{"compound": "Pt3MgSr2As4", "space_group": "P-4m2, #115", "method": "r2SCAN", "E above hull [meV per atom]": 90, "cohesive energy Ec [eV/atom]": 4.29, "total DOS at the Fermi energy [per eV per atom]": 0.24, "band-structure Sommerfeld coefficient γ_band [mJ/(mol K²)]": 5.7, "volumetric mass density [g/cm3]": 8.77, "formation energy with SOC [eV/atom]": -0.895}
{"compound": "YIn4", "space_group": "Imma", "method": "r2SCAN", "E above hull [meV per atom]": 59, "cohesive energy Ec [eV/atom]": 3.11, "total DOS at the Fermi energy [per eV per atom]": 0.34, "band-structure Sommerfeld coefficient γ_band [mJ/(mol K²)]": 4.05, "volumetric mass density [g/cm3]": 7.27}
{"compound": "AlGaBaO4", "space_group": "C2, #5", "method": "r2SCAN", "S_vib at 50 K [J/(mol K)]": 18.9, "S_vib at 100 K [J/(mol K)]": 51.1, "S_vib at 200 K [J/(mol K)]": 109.2, "S_vib at 298 K [J/(mol K)]": 156.1, "S_vib at 600 K [J/(mol K)]": 258.3, "S_vib at 1000 K [J/(mol K)]": 342.3}
{"compound": "GaPtCu2", "space_group": "P21/m, #11", "method": "r2SCAN", "E above hull [meV per atom]": 40, "cohesive energy Ec [eV/atom]": 4.39, "total DOS at the Fermi energy [per eV per atom]": 0.25, "band-structure Sommerfeld coefficient γ_band [mJ/(mol K²)]": 2.40, "volumetric mass density [g/cm3]": 12.25, "formation energy with SOC [eV/atom]": -0.301}
{"compound": "EuH2 (europium(II) hydride)", "space_group": "P63/mmc, #194", "method": "r2SCAN", "E above hull [meV per atom]": 35, "cohesive energy Ec [eV/atom]": 2.93, "total DOS at the Fermi energy [per eV per atom]": 0.06, "band-structure Sommerfeld coefficient γ_band [mJ/(mol K²)]": 0.45, "volumetric mass density [g/cm3]": 6.78}
{"compound": "Ni7V6", "space_group": "R-3m, #166", "method": "r2SCAN", "E above hull [meV per atom]": 45, "cohesive energy Ec [eV/atom]": 4.83, "total DOS at the Fermi energy [per eV per atom]": 0.96, "band-structure Sommerfeld coefficient γ_band [mJ/(mol K²)]": 29.5, "volumetric mass density [g/cm3]": 7.76}
{"compound": "NiMg3", "space_group": "Pnma, #62", "method": "r2SCAN", "E above hull [meV per atom]": 38, "cohesive energy Ec [eV/atom]": 2.50, "total DOS at the Fermi energy [per eV per atom]": 0.47, "band-structure Sommerfeld coefficient γ_band [mJ/(mol K²)]": 4.40, "volumetric mass density [g/cm3]": 2.97}
{"compound": "Mg2HfRh4Ga", "space_group": "P4/mmm", "method": "r2SCAN", "E above hull [meV per atom]": 0.0, "cohesive energy Ec [eV/atom]": 5.13, "total DOS at the Fermi energy [per eV per atom]": 0.21, "band-structure Sommerfeld coefficient γ_band [mJ/(mol K²)]": 3.92, "volumetric mass density [g/cm3]": 9.91, "formation energy with SOC [eV/atom]": -0.835}
{"compound": "Ag4MgY5", "space_group": "P4/mmm, #123", "method": "r2SCAN", "E above hull [meV per atom]": 6, "cohesive energy Ec [eV/atom]": 3.65, "total DOS at the Fermi energy [per eV per atom]": 0.69, "band-structure Sommerfeld coefficient γ_band [mJ/(mol K²)]": 16.3, "volumetric mass density [g/cm3]": 6.08}
{"compound": "NiCo2Sc3", "space_group": "P4/mmm, #123", "method": "r2SCAN", "E above hull [meV per atom]": 0.0, "cohesive energy Ec [eV/atom]": 4.73, "total DOS at the Fermi energy [per eV per atom]": 0.36, "band-structure Sommerfeld coefficient γ_band [mJ/(mol K²)]": 5.16, "volumetric mass density [g/cm3]": 5.54}
{"compound": "VTiB4", "space_group": "P6/mmm, #191", "method": "PBEsol+DMFT", "γ [mJ/(mol K²)]": 5.298}
{"compound": "Al5Fe2Ta", "space_group": "I4/mmm, #139", "method": "r2SCAN", "E above hull [meV per atom]": 60, "cohesive energy Ec [eV/atom]": 4.65, "total DOS at the Fermi energy [per eV per atom]": 0.36, "band-structure Sommerfeld coefficient γ_band [mJ/(mol K²)]": 6.72, "volumetric mass density [g/cm3]": 6.31, "formation energy with SOC [eV/atom]": -0.244}